Calculated properties

## rhombohedral hafnium titanium nitride (HfTiN2) (R-3m)
Eliashberg theory (on r2SCAN's linear response, with PBEsol's spin-orbit correction) results
Sommerfeld constant from r2SCAN with any spin-orbit coupling correction included: 6.59 mJ/(mol K²)
anisotropic Migdal–Eliashberg critical temperature T_c (r²SCAN, SOC-corrected where applicable): 11.5 K
electron-phonon coupling constant λ: 0.799
T_c (iso. Eliashberg, r2SCAN, incl. any SOC correction): 10.6 K
relative spread of the superconducting gap over the Fermi surface (r2SCAN, with any SOC correction): 48 %
clean-limit London penetration depth (r2SCAN, with any spin-orbit correction): 38 nm

## Zr8N7 (Fm-3m), spin-orbit: if heavy
r2SCAN with the coupling to phonons results
Sommerfeld constant from r2SCAN with any spin-orbit coupling correction included: 24.01 mJ/(mol K²)

## cubic magnesium titanium nitride (MgTi3N) (Pm-3m)
r2SCAN with the coupling to phonons results
Sommerfeld constant from r2SCAN with any spin-orbit coupling correction included: 9.22 mJ/(mol K²)

## TiNbC2 (R-3m), spin-orbit: if heavy
r2SCAN with the coupling to phonons results
Sommerfeld constant from r2SCAN with any spin-orbit coupling correction included: 4.49 mJ/(mol K²)